Computed values

## SrLa₃Mn₃CrO₁₂ in R3
r²SCAN + SOC results
magnetization due to electron spin: 0.40 T

## PtSe in R3̄m
DFT-LDA results
net magnetic moment μ: 0.00 μB/atom

## SrPd₂Ag in R3̄m
r²SCAN results
Im ε_inter at ħω = 3 eV: 9.6
Im ε_inter at ħω = 5 eV: 4.4

## BaSr₂Fe₂Si₄O₁₄ in C2
PBEsol+DMFT results
largest local d moment surviving at long times in the paramagnet: 4.721 Bohr magnetons
largest instantaneous d-shell moment m_inst: 4.746 Bohr magnetons

## Zn3BeSe4 in P-43m
DFT-LDA results
ionisation energy of a hydrogen-like donor: 21.5 meV
effective Bohr radius of a hydrogenic donor: 35.1 Å
effective static dielectric constant seen by a point charge: 9.5

## Y₃PtTe in P2₁/m
r²SCAN+rVV10 results
DOS(E_F) (with SOC): 0.60 per eV per atom

## L12 ZrIr₃ in Pm3̄m, neutral Ir vacancy, under iridium-rich conditions
r²SCAN results
formation enthalpy: 2.89 eV

## Ta₃Sb(PO₄)₆ in R3
HSE results
electronic dielectric constant: 3.05
index of refraction: 1.75
birefringence: 0.029
electronic zero-frequency reflectivity R(0): 0.074
electronic dipole polarizability: 47.7 Å³ per formula unit

## Co2AlSi2 in P-3m1, (11-20) surface, no spin
r²SCAN results
electron work function: 4.95 eV

## Y₄Ti₃SnO₁₄ in R3̄m
r²SCAN results
enthalpy of formation: -3.44 eV atom⁻¹

## Zn₈SeTe₇ in Pmm2
r²SCAN results
transverse elastic wave velocity in the polycrystal: 2.145 km s⁻¹
θ_D from elastic constants: 235.0 K

## Ag₅ZnIn in P4/mmm, Sn on the In site, 1 in every 4 substituted
HSE results
remark: doubtful: it includes the strain energy of another functional's geometry
energy of substitution: 0.21 eV

## K₂Na₄Be₂O₅ in P4₂/mnm, T/K = 300
r²SCAN results
a-axis κ_ph within one 100 nm crystallite: 3.1 W/mK
grain-interior phonon thermal conductivity parallel to b at 100 nm grain size: 3.1 W/mK
κ_L along c in a single 100 nm grain: 1.5 W/mK

## C₁₂H₁₅ClN₂OS in P1̄
r²SCAN+rVV10 results
nitrogen 2p occupation number per atom: 3.4
occupied N 2p band center relative to the valence band maximum: -3.81 eV
sulfur 3p occupation number per atom: 3.9
occupied S 3p band center relative to the valence band maximum: -2.91 eV
chlorine 3p occupation number per atom: 5.1
occupied Cl 3p band center relative to the valence band maximum: -3.64 eV

## Tl2PuCl6 in C2/m
r²SCAN+rVV10 results
enthalpy of formation: -1.77 eV atom⁻¹

## C₂H₉N₄O₄As in Cc
rVV10 results
wavenumber of the lowest-lying optical phonon at the Brillouin zone centre (negative if imaginary): 34.02 cm^-1